Computed values

[r²SCAN] Ag₂HgGeTe₂S₂ [#5]: conventional cell volume = 433.4 Å³, number of atoms in the cell = 16
[r²SCAN] HfZr₂VN₄ [#156]: conventional cell volume = 88.74 Å³, number of atoms in the cell = 8, volume per atom = 11.09 Å³
[SCAN] La2Ni2I [P-6m2]: conventional cell volume (Z = 1) = 129.0 Å³, volume per atom = 25.80 Å³
[vdW-DF-cx] Cs₃TaP₈ [#140]: conventional cell volume (Z = 4) = 1543 Å³
[SOGGA11] Pt₃SnSb₂ [#63]: conventional cell volume = 494.5 Å³, number of atoms in the cell = 24
[r2SCAN+D3(BJ)] La2AuCu [Pmc21]: conventional cell volume (Z = 2) = 206.3 Å³
[HSE] Ta₂PtPd [#38]: conventional cell volume = 131.3 Å³, number of atoms in the cell = 8
[GGA-PBEsol] HfTi₅C₃N₃ [#8]: conventional cell volume (24 atoms) = 240.1 Å³